Computed values

Task: estimate the r2SCAN result for Ag2Mo3O9(SeO3) (P21/c).
Answer: electron effective mass m_e* along the c direction 2.3 m₀ and b-axis electron effective mass 4.2 m₀

Task: estimate the HSE06+BSE result for BaAg2C2O6 (P-3, #147).
Answer: binding energy of the lowest zero-momentum exciton 1.215 eV, optical gap (lowest bright exciton) 3.507 eV and refractive index at 589 nm including excitonic effects 1.827

Task: estimate the HSE06 result for alpha-B6O.
Answer: κ_L along a at 300 K (HSE06, BTE) 296.26 W/(m K), b-axis lattice thermal conductivity at 300 K (HSE06, phonon BTE) 296.26 W/(m K), phonon thermal conductivity along c at 300 K from Boltzmann transport calculations with the HSE06 hybrid functional 217.86 W/(m K), mean free path above which phonons carry half of the heat at 300 K (Boltzmann transport, HSE06) 837.7 nm, direction-averaged LTC in the isotopically pure limit at 300 K (phonon BTE at the HSE06 level) 311.69 W/(m K) and 4-phonon scattering normalised by total scattering for heat-transporting modes at 300 K (phonon Boltzmann equation, HSE06 hybrid DFT) 0.9 %

Q: What does HSE06 give for LaAl3(BO3)4 (R32, #155)?
A: The calculated band gap E_g is 7.10 eV.

Q: What does HSE06 give for Rh2CdAu3Zn6 (I4mm, #107)?
A: The DOS near E_F (about ±0.4 eV) is 0.207 states/eV per atom and the mixing energy relative to RhAu2Zn3 and RhCd2Zn3 in the P4/mmm structure is -12.05 meV/atom.

Q: What does r²SCAN+U give for BaFe(CO3)2 (P-1, #2)?
A: The bulk modulus K is 74 GPa.

Task: estimate the r2SCAN result for Y6CuZn5 (Cmmm, #65).
Answer: ρ × λ (worst axis) 15.5 ×10⁻¹⁶ Ω m²

Task: estimate the r2SCAN result for ordered Mg0.2Cd0.8S0.4Te0.6 (R3m, #160).
Answer: average volume per atom 30.7 Å3/atom